r2SCAN meta-GGA predicts that Ca1 Pt1 Sn1 (space group F-43m) has a ⟨ε2^inter⟩ (λ = 800–2500 nm) of 24.1, a volume-normalized absorption cross-section of a small spherical particle in water, averaged over λ = 700–1350 nm of 6.2 μm² per μm³ and a volume-normalized absorption cross-section of a small spherical particle in water, averaged over λ = 400–700 nm of 28.9 μm² per μm³.
r2SCAN meta-GGA gives Mo1 Ti2 Zr2 (space group R-3m) a ⟨ε2^inter⟩ (λ = 800–2500 nm) of 40.2, a volume-normalized absorption cross-section of a small spherical particle in water, averaged over λ = 700–1350 nm of 4.3 μm² per μm³ and a volume-normalized absorption cross-section of a small spherical particle in water, averaged over λ = 400–700 nm of 11.0 μm² per μm³.